| Compound | Space group | Case | Functional | Remark | Result |
|---|---|---|---|---|---|
| hexagonal La2O3 | P-3m1, trigonal | Zr_La–v_La center | DFT (r2SCAN) | the host may rearrange around Zr_La–v_La(0) | trap level Et − Ev (0/2-) 0.82 eV |
| rhombohedral CdGa4Sb4Se | R3m, rhombohedral | Tb_Cd | r2SCAN+rVV10 with HSE06 band edges | 4f levels left out | trap level Et − Ev (+/0) 0.79 eV; trap depth Ec − Et (+/0) 0.01 eV |
| orthorhombic Sr3WN4 | Pmn21, orthorhombic | W_N, 4b (0.2, 0.69, 0.55) | r2SCAN with HSE06 band edges | further charges may be stable | trap level Et − Ev (2+/+) 1.27 eV; trap depth Ec − Et (2+/+) 1.85 eV; trap level Et − Ev (+/0) 2.27 eV; trap depth Ec − Et (+/0) 0.86 eV; trap level Et − Ev (0/2-) 3.10 eV; trap depth Ec − Et (0/2-) 0.03 eV |
| orthorhombic ZnInGaO4 | Cmcm, orthorhombic | Mg_Ga | r2SCAN with HSE06 band edges | further charges may be stable | trap level Et − Ev (0/-) 1.27 eV; trap depth Ec − Et (0/-) 1.47 eV |
| monoclinic HfO2 | P21/c | S on O's site next to Sc on Hf's site | hybrid DFT (HSE06) | the host may rearrange around S_O–Sc_Hf(+7); S_O–Sc_Hf(+7) may not be converged; S_O–Sc_Hf(+5) may not be converged; a level of S_O–Sc_Hf may be missing | trap level Et − Ev (7+/5+) 0.58 eV; trap depth Ec − Et (7+/5+) 5.11 eV |
| Ho2Si4CN6 | P21/c | N vacancy, site 4e at 0.26 0.53 0.78 | DD-RSH-CAM | further charges may be stable; 4f levels left out | trap level Et − Ev (3+/+) 1.45 eV; trap depth Ec − Et (3+/+) 3.55 eV; trap level Et − Ev (+/-) 3.91 eV; trap depth Ec − Et (+/-) 1.10 eV |
| tetragonal NdBi2O4I | P4/mmm, tetragonal | v_I | r2SCAN with HSE06 band edges | 4f levels left out | trap level Et − Ev (+/0) 2.04 eV; trap depth Ec − Et (+/0) 0.00 eV |
| non-crystalline Al2O3 | - | Gd_Al, mean across sites | hybrid DFT (HSE06) | this method failed its lab check; a learned potential made the glass; the carrier often lies away from the defect | trap level Et − Ev (+/0) 0.90 eV; trap depth Ec − Et (+/0) 4.56 eV |
| CuPt-ordered In2AsP | R3m | In vacancy, site 3a at 0 0 0 | r2SCAN+rVV10 with HSE06 band edges | further charges may be stable | trap level Et − Ev (+/3-) 0.74 eV; trap depth Ec − Et (+/3-) 0.08 eV |
| orthorhombic CuBSe2 | Pna21, orthorhombic | N_Se, 4a (0.06, 0.6, 0.66) | hybrid DFT (HSE06) | - | trap level Et − Ev (0/-) 0.07 eV; trap depth Ec − Et (0/-) 2.54 eV |
| Ba5Si2N6 | P212121 | interstitial N | r2SCAN with HSE06 band edges | - | trap level Et − Ev (+/0) 0.79 eV; trap depth Ec − Et (+/0) 1.69 eV; trap level Et − Ev (0/-) 1.68 eV; trap depth Ec − Et (0/-) 0.80 eV; trap level Et − Ev (-/3-) 2.22 eV |
| trigonal Ti2SnO6 | P-31m, trigonal | N_O | r2SCAN with HSE06 band edges | - | trap level Et − Ev (3+/2+) 1.09 eV; trap depth Ec − Et (3+/2+) 2.39 eV |
| triclinic Na2Ba2UO2S4 | P-1, triclinic | Nb_U | r2SCAN with HSE06 band edges | further charges may be stable | trap level Et − Ev (+/-) 1.02 eV; trap depth Ec − Et (+/-) 1.53 eV |
| monoclinic Bi2MgO4 | C2/m, monoclinic | H_i | r2SCAN with HSE06 band edges | - | trap level Et − Ev (+/-) 2.79 eV; trap depth Ec − Et (+/-) 0.43 eV |
| monoclinic ZrO2 | P21/c | Sr on Zr's site next to interstitial H | hybrid DFT (HSE06) | the host may rearrange around Sr_Zr–H_i(+2); a lower state of Sr_Zr–H_i(+2) may be missing; the host may rearrange around Sr_Zr–H_i(+1) | trap level Et − Ev (2+/+) 0.45 eV; trap depth Ec − Et (2+/+) 4.76 eV |
| monoclinic Cu2Al2SeS3 | C2, monoclinic | v_Cu | r2SCAN with HSE06 band edges | - | trap level Et − Ev (0/-) 0.16 eV; trap depth Ec − Et (0/-) 2.69 eV |
| Sc2Mo3O12 | Pbcn | F on O's site, site 8d at 0.17 0.36 0.2 | r2SCAN with HSE06 band edges | further charges may be stable | trap level Et − Ev (+/0) 4.09 eV; trap depth Ec − Et (+/0) 1.06 eV |
| GaSb | - | Ga_Sb | r2SCAN+rVV10 with HSE06 band edges | further charges may be stable | trap level Et − Ev (0/-) 0.12 eV; trap depth Ec − Et (0/-) 0.75 eV; trap level Et − Ev (-/2-) 0.27 eV; trap depth Ec − Et (-/2-) 0.61 eV |
| Si | - | Ga_Si–Ni_i center | hybrid DFT (HSE06) | - | trap level Et − Ev (0/-) 0.64 eV; trap depth Ec − Et (0/-) 0.51 eV |
| Ge | - | v_Ge–Li_i center | DFT (r2SCAN) | the atom fills the vacancy | trap level Et − Ev (-/2-) 0.22 eV; trap level Et − Ev (2-/3-) 0.35 eV |
| tetragonal MgCdSn2As4 | I-4, tetragonal | v_As | r2SCAN+rVV10 with HSE06 band edges | further charges may be stable | trap level Et − Ev (0/-) 0.57 eV; trap depth Ec − Et (0/-) 0.27 eV |
| Er2MgSe4 spinel | - | v_Mg | r2SCAN+rVV10 with HSE06 band edges | 4f levels left out | trap level Et − Ev (-/2-) 0.56 eV; trap depth Ec − Et (-/2-) 1.62 eV |
| orthorhombic perovskite ScAlO3 | - | v_O, 8d site (0.19, 0.56, 0.69) | hybrid DFT (HSE06) | - | trap level Et − Ev (2+/+) 3.41 eV; trap depth Ec − Et (2+/+) 3.16 eV; trap level Et − Ev (+/0) 3.92 eV; trap depth Ec − Et (+/0) 2.65 eV; trap level Et − Ev (0/-) 6.05 eV; trap depth Ec − Et (0/-) 0.52 eV |
| orthorhombic Ti3GeO8 | C222, orthorhombic | H_i | DD-RSH-CAM | further charges may be stable | trap level Et − Ev (+/0) 4.00 eV |
| tetragonal BaMo4O8(PO4)2 | I-42m, tetragonal | Cl_O, site multiplicity 8, Wyckoff letter i, coordinates 0.14, 0.14, 0.22 | r2SCAN with HSE06 band edges | further charges may be stable | trap level Et − Ev (+/0) 1.19 eV; trap depth Ec − Et (+/0) 2.02 eV; trap level Et − Ev (0/-) 2.17 eV; trap depth Ec − Et (0/-) 1.05 eV |
| GaN | - | Ca_Ga–v_Ga center | hybrid DFT (HSE06) | Ca_Ga–v_Ga(+1) can rearrange into a lower defect; the host may rearrange around Ca_Ga–v_Ga(+1); the host may rearrange around Ca_Ga–v_Ga(0); Ca_Ga–v_Ga can rearrange into a lower defect | trap level Et − Ev (+/0) 0.92 eV; trap depth Ec − Et (+/0) 2.28 eV |
| ilmenite-type CaSnO3 | - | O_i | hybrid DFT (HSE06) | further charges may be stable | trap level Et − Ev (3+/2+) 0.13 eV; trap depth Ec − Et (3+/2+) 4.67 eV; trap level Et − Ev (2+/+) 0.62 eV; trap depth Ec − Et (2+/+) 4.17 eV; trap level Et − Ev (+/0) 1.11 eV; trap depth Ec − Et (+/0) 3.68 eV |
| CaAl2Si2-type BaCd2As2 | - | Li_Cd | r2SCAN+rVV10 with HSE06 band edges | - | trap level Et − Ev (0/-) 0.01 eV; trap depth Ec − Et (0/-) 0.97 eV |
| sinoite (Si2ON2) | - | Cu_Si | hybrid DFT (HSE06) | - | trap level Et − Ev (+/0) 0.46 eV; trap depth Ec − Et (+/0) 6.12 eV; trap level Et − Ev (0/-) 1.15 eV; trap depth Ec − Et (0/-) 5.44 eV; trap level Et − Ev (-/2-) 2.62 eV; trap depth Ec − Et (-/2-) 3.97 eV |
| wurtzite AlN | P63mc | interstitial Mn | hybrid DFT (HSE06) | - | trap level Et − Ev (3+/2+) 0.69 eV; trap depth Ec − Et (3+/2+) 4.91 eV; trap level Et − Ev (2+/+) 2.54 eV; trap depth Ec − Et (2+/+) 3.06 eV; trap level Et − Ev (+/0) 4.70 eV; trap depth Ec − Et (+/0) 0.90 eV |
| Cu2CdSiSe3S | Cm | F on Se's site, site 2a at 0.64 0 0.22 | r2SCAN with HSE06 band edges | - | trap level Et − Ev (+/0) 1.59 eV; trap depth Ec − Et (+/0) 0.08 eV |
| rhombohedral SrLaSbTe | R3m, rhombohedral | N_Te | r2SCAN+rVV10 with HSE06 band edges | - | trap level Et − Ev (0/-) 0.03 eV; trap depth Ec − Et (0/-) 0.89 eV |